Computed values

| crystal | symmetry | system | theory | remark | result |
|---|---|---|---|---|---|
| tetragonal TmOI(001) on a tetragonal CuGaSe2(110) substrate | - | - | r²SCAN+rVV10 | - | work of separation per unit area 0.224 J/m^2; shortest distance across the interface 3.73 Å; interface dipole -0.129 eV |
| BaPtAs | P-6m2 | - | r²SCAN+rVV10 | - | plasma frequency ω_p 4.46 eV; rms band velocity at the Fermi level 5.99 ×10⁵ m/s; resistivity–mean free path product (ρλ) 16.9 ×10⁻¹⁶ Ω m²; ħω_p,min 1.39 eV; ħω_p (max) 5.38 eV; ρ_0λ along the best axis 12.1 ×10⁻¹⁶ Ω m² |
| Br8 Pu1 Rb2 Sr1 | No. 2 | - | r²SCAN+U | - | energy above hull (E_hull) 56 meV atom⁻¹; volumetric mass density 4.04 g/cm3 |
| Pa1 Se5 | No. 63 | - | r²SCAN+rVV10 | - | average Bader volume of Pa 19.7 Å³; average Bader volume of Se 30.8 Å³ |
| Mo2 S1 Se3 | No. 187 | - | r²SCAN+rVV10 | without LO-TO splitting | maximum zone-center phonon frequency (no LO-TO splitting) 455 cm^-1 |
| Al1 As3 B1 In1 | No. 8 | - | GW (G0W0@PBEsol) | - | calculated minimum direct band gap 1.097 eV |
| B1 Co6 Sn4 | No. 194 | - | r²SCAN | - | electron occupation of the 2p subshell per boron atom 2.7; centroid of the occupied B 2p PDOS (E_F = 0) -4.69 eV |
| breyite (CaSiO3) | No. 2 | T = 600 K | r²SCAN | - | median mean free path (MFP) of heat-conducting phonons 8.0 nm; median v_g (heat carriers) 3.3 km s⁻¹; median relaxation time of heat-carrying phonons 2.1 ps |